Calculations on Cs2CdTiS4 (Fddd) with r2SCAN+rVV10 yield a mean Bader charge (Cs) of 0.84 e, a mean Bader charge (Cd) of 0.78 e, a mean Bader charge (Ti) of 1.77 e and a mean Bader charge (S) of -1.05 e.

When KWCl6 (phase not stated) is measured, the formation enthalpy is -996 kJ/mol (single crystal). Calculations on potassium hexachlorotungstate(V) (C2/c) with r2SCAN+U+rVV10 yield an energy of formation of -1.32 eV/atom.

With r2SCAN+rVV10, we obtain for CuIn3P2Te2 (P-4m2) a density of 5.46 g/cm³ and a cohesive energy of 3.35 eV/atom.

Calculations on a (210) slab of indium gallium nitride (In3GaN4) (Pmn21) with r2SCAN yield a surface energy of 1.50 J/m2.